Simulation summary

| Formula | Symmetry | Method | Net moment [μB/formula unit] |
|---|---|---|---|
| CoNi | Pm-3m | PBEsol | 2.31 |
| CoNiAl | P-3m1 | r2SCAN | 0.00 |
| PdGeSe | No. 29 | r2SCAN | 0.00 |
| Sn3Li4O8 | No. 12 | r2SCAN | 0.00 |